DFT results

According to Boltzmann equation in the hybrid HSE06, with Mn's mass set to 40.1, Ca3MnO4 (C2/m, no. 12) (temperature: 300, mass of: Mn, mass: 40.1) (remark: without scattering by spins) has a direction-averaged lattice thermal conductivity κ_lat at room temperature from the HSE06 phonon BTE with one element's atomic mass altered of 4.92 W m-1 K-1, a maximum directional κ_lat at room temperature from the phonon BTE with HSE06 force constants and an artificial mass for one element of 5.78 W m-1 K-1, a lattice thermal conductivity along the least conductive direction at room temperature (BTE, HSE06, atomic mass of one element changed) of 4.42 W m-1 K-1, a κ_L,max/κ_L,min at room temperature (HSE06 phonon BTE, mass of one element altered) of 1.31, an average isotopically pure lattice thermal conductivity at room temperature (BTE, HSE06, atomic mass of one element changed) of 4.96 W m-1 K-1 and a lattice thermal conductivity along the a axis at room temperature from the Boltzmann transport equation using HSE06, with the mass of one element altered of 4.57 W m-1 K-1.